First-principles data

r2SCAN+rVV10 gives barium cyanamide (space group R-3c) a net moment per formula unit of 0.00 μB.
r2SCAN+rVV10 predicts that LaAcO2Te (space group Pmmn) has a net moment per formula unit of 0.00 μB.
r2SCAN+rVV10 gives AgHg2BSe4 (space group I-42m) a total spin moment of 0.00 μB/formula unit.
r2SCANh predicts that wolframite-type MnMoO4 (space group P2/c) has a net moment per formula unit of 0.00 μB.
r2SCAN gives TiAg2Ga (space group P4/mmm) (remark: another spin order may be lower) a magnetic moment of 1.21 μB/formula unit.
r2SCAN gives YCu4Al2 (space group I4/mmm) a magnetic moment per formula unit of 0.00 μB.
r2SCAN+rVV10 gives Y3RuSb4 (space group Pmc21) a net magnetic moment of 0.00 μB/formula unit.
TASK gives Sc3CoAu2 (space group P4/mmm) a magnetic moment of 0.41 μB per formula unit.
r2SCAN predicts that NaHg2TaF6 (space group Fm-3m) has a total magnetic moment of 0.00 μB per formula unit.
r2SCAN predicts that Ho3Sc2Ga3O12 (space group Ia-3d) (remark: 4f moments left out) has a M_tot of 0.00 μB per formula unit.
r2SCAN predicts that HgBC4N4 (space group R-3) has a total spin moment of 0.00 μB/formula unit.
r2SCANh gives Zn2SiS4 (space group I-42m) a total spin moment of 0.00 μB/formula unit.
SCAN+rVV10 predicts that Ru3Co2Rh3 (space group Pmm2) (remark: another spin order may be lower) has a net moment of 4.60 μB/formula unit.
r2SCAN predicts that Sc2InGa (space group Pmmm) has a total magnetic moment per formula unit of 0.00 μ_B.
r2SCAN+U predicts that LaMn3Fe4O12 (space group Im-3) has a magnetic moment of 0.00 μB/formula unit.
r2SCAN+rVV10 predicts that KCu2Cl4F (space group P-1) has a magnetic moment of 0.00 μB/formula unit.
r2SCAN+rVV10 gives rhombohedral BaTiO3 (space group R3m) a magnetic moment of 0.00 μB per formula unit.
OFR2 gives WCrSi2C4 (space group P3m1) (remark: another spin order may be lower) a total magnetic moment per formula unit of 2.16 μ_B.
r2SCAN predicts that GaAlN2 (space group P3m1) has a total magnetic moment of 0.00 μB/formula unit.
r2SCAN predicts that Sr2RuNbO6 (space group I4/m) has a M_tot of 1.0 μB per formula unit.
TPSS gives HfRuTi2O8 (space group C2/m) a M_tot of 0.48 μB per formula unit.
PBEsol+SOC gives Mn2Fe5Co3 (space group P2/m) (remark: doubtful; another spin order may be lower) a net moment per formula unit of 6.27 μB.
SCAN gives WMnMoAl (space group F-43m) (remark: another spin order may be lower) a magnetic moment of 3.01 μB/formula unit.
AM05 predicts that molybdenum diiodide (space group Cmce) (remark: it relaxed far from the starting structure) has a net magnetic moment of 0.00 μB per formula unit.